DFT results

With SevenNet-l3i5 (machine-learned potential), we obtain for As1 K4 Na2 Sb1 (P-6m2, no. 187) a cell volume of 287.1 Å³, a number of formula units Z of 1 and a volume per atom of 35.89 Å³.
With HISS+SOC, we obtain for Ge1 Ir2 Zn1 (P4/mmm, no. 123) a cell volume (Z = 1) of 54.53 Å³ and a volume per atom of 13.63 Å³.
With r2SCAN, we obtain for Fe1 Ni12 Si3 (P4/mmm, no. 123) a cell volume (16 atoms) of 168.3 Å³ and a volume per atom of 10.52 Å³.
With r2SCAN+U+rVV10, we obtain for rutile TiO2 (P42/mnm) a cell volume of 62.28 Å³ and a number of formula units Z of 2.
Calculations on C1 In2 N1 Y6 (P4/mmm, no. 123) with SevenNet-0 (machine-learned potential) yield a cell volume (Z = 1) of 233.9 Å³.
With PBE+D3(BJ), we obtain for Bi2InSbTe4Se2 (Cm) a cell volume (Z = 2) of 611.5 Å³.
With PBE, we obtain for wurtzite cadmium(II) sulfide (P6_3mc, no. 186) a cell volume of 104.1 Å³ and a number of formula units Z of 2.
Calculations on Cs4 I8 Rb3 Tl1 (R-3m, no. 166) with r2SCAN+rVV10 yield a cell volume (hexagonal axes, Z = 3) of 2469 Å³.
Calculations on Al3 Lu1 O6 (P2_12_12_1, no. 19) with r2SCAN yield a cell volume of 757.6 Å³ and a number of formula units Z of 8.
With PBEsol, we obtain for Mg2 Sn2 Sr1 (I4/mmm, no. 139) a cell volume of 275.6 Å³, a number of formula units Z of 2 and a volume per atom of 27.56 Å³.
With r2SCAN+rVV10, we obtain for Ag2 Mo2 Nb1 Te6 (C2/m, no. 12) a cell volume (44 atoms) of 1057 Å³.
With MACE-MPA-0 (machine-learned potential), we obtain for O4 Sn1 Zr1 (I-4m2, no. 119) a cell volume of 175.9 Å³ and a number of atoms in the cell of 12.
With r2SCAN+U, we obtain for Be1 Cu8 Nb4 O32 Sr8 Y3 (P1, no. 1) a cell volume (Z = 1) of 686.0 Å³.
With PBEsol, we obtain for ordered Sn0.2Ge0.8Te (Cm, no. 8) a cell volume (20 atoms) of 541.7 Å³.
Calculations on Be3 Hg1 O4 (Cm, no. 8) with r2SCAN+rVV10 yield a cell volume of 1525 Å³, a number of formula units Z of 20 and a volume per atom of 9.530 Å³.
With HSE06, we obtain for Al4 Cd1 Sb4 Te1 (R3m, no. 160) a cell volume (hexagonal axes, 30 atoms) of 911.0 Å³ and a volume per atom of 30.37 Å³.
With PBE, we obtain for LaScO3 (lanthanum scandium oxide) (I4/mcm, no. 140) a cell volume of 268.9 Å³ and a number of formula units Z of 4.
With PBEsol, we obtain for ordered Hf2TiSi0.5Ge0.5O8 (P-4m2, no. 115) a cell volume (24 atoms) of 276.7 Å³.
With r2SCAN+D3(BJ)-ATM, we obtain for LuVO4 (lutetium vanadate) (Cmcm, no. 63) a cell volume of 339.5 Å³ and a number of atoms in the cell of 24.
With r2SCAN, we obtain for Al1 V4 (Fmmm, no. 69) a cell volume of 272.8 Å³ and a number of formula units Z of 4.
Calculations on Ag1 In1 Se3 Zn1 (P1, no. 1) with PET-MAD-S 1.6 (machine-learned potential) yield a cell volume (6 atoms) of 156.6 Å³.
With HSE06, we obtain for As4 Hf3 (I-43d, no. 220) a cell volume (Z = 4) of 531.4 Å³.
With r2SCAN, we obtain for Au2 Cu1 In1 (Pmmm, no. 47) a cell volume (Z = 1) of 68.13 Å³ and a volume per atom of 17.03 Å³.
With r2SCAN, we obtain for HfTi2Os3Al6 (Imm2) a cell volume (24 atoms) of 355.7 Å³.